DFT results

crystal  symmetry  method  result
La1 Na1 Te2  P21/m  DFT (r2SCAN)  unit cell volume (Z = 2) 258.9 Å³
B20 RuGe  P213  SevenNet-0 (machine-learned potential)  volume of the conventional unit cell (8 atoms) 117.5 Å³
Ag1 Al3 As2 Te2  C2  r²SCAN+rVV10  conventional cell volume (Z = 2) 419.8 Å³
C3 Si5  Cm  DFT (r2SCAN)  conventional cell volume (Z = 2) 197.2 Å³; volume per atom 12.33 Å³
Al2 N5 Sc3  R-3m  DFT (PBEsol)  unit cell volume (hexagonal axes) 300.6 Å³; number of formula units Z 3
NaFe2F6  C2  r²SCAN+U  conventional cell volume 918.0 Å³; number of formula units Z 8
Al1 O6 Pb2 Ta1  Pmm2  MACE-MPA-0 (machine-learned potential)  unit-cell volume (10 atoms) 127.6 Å³
Ba1 Cu1 O4 Pd2  Ama2  MACE-MPA-0 (machine-learned potential)  volume of the conventional unit cell 428.4 Å³; number of atoms in the cell 32; volume per atom 13.39 Å³
Br1 Cl1 Rh2 S2  Cm  r²SCAN+rVV10  unit cell volume 244.2 Å³; number of formula units Z 2
InGaPAs  R3m  DFT (LDA)  conventional cell volume (hexagonal axes) 285.7 Å³; number of atoms in the cell 12
Al1 As4 In6 Sb3  R3m  DFT (PBE)  conventional cell volume (hexagonal axes) 1329 Å³; number of atoms in the cell 42
TaRu2In  P4/mmm  r²SCAN+rVV10  unit-cell volume 63.75 Å³; number of formula units Z 1
AgBi8Cu7O8Se2S6  Pmm2  r²SCAN+rVV10  volume of the conventional unit cell (Z = 1) 524.2 Å³; volume per atom 16.38 Å³
Mg1 Te3  P-421m  PET-OMat-S (machine-learned potential)  unit cell volume (8 atoms) 283.8 Å³
Ir4 Mg1 Sc3  Im-3m  DFT (r2SCAN)  unit cell volume (Z = 2) 256.5 Å³
LiAs  P21/c  DFT (r2SCAN)  cell volume 289.4 Å³; number of atoms in the cell 16; volume per atom 18.09 Å³
Li2 Mg1 Se4 Sn1  I-4  r²SCAN50  unit cell volume (Z = 2) 403.5 Å³; volume per atom 25.22 Å³
Al2 Bi3 Ga2 P1  Amm2  DFT (PBEsol)  unit-cell volume (Z = 2) 458.0 Å³
CaAlSiN3  Cc  vdW-DF3-opt2  unit cell volume 282.0 Å³; number of atoms in the cell 24
C2 Lu1 Ru2  P-3m1  DFT (r2SCAN)  volume of the conventional unit cell (Z = 1) 62.55 Å³
Rh2GaSi  P21/m  DFT (r2SCAN)  cell volume (Z = 2) 113.1 Å³
Ba1 F4 Pt1  I4/mcm  r²SCAN+rVV10  volume of the conventional unit cell 414.5 Å³; number of formula units Z 4
Td-niobium iridium tetratelluride  -  r²SCAN+rVV10  unit cell volume 641.0 Å³; number of atoms in the cell 24; volume per atom 26.71 Å³
Mo3 Se4 Te2  P-3m1  rev-vdW-DF2  cell volume V (Z = 1) 198.3 Å³